Simulation summary

CaGeSe₂ (space group P4/mmm); DFT (r2SCAN); m_e* in the ab plane: 0.12 m_0; electron effective mass along c: 0.70 m_0
K₂ZrBr₂Cl₄ (space group C2/m); r2SCAN+rVV10; electron effective mass perpendicular to the bc plane: 2.0 m_0; electron effective mass along c: 4.0 m_0; electron effective mass along the b axis: 4.1 m_0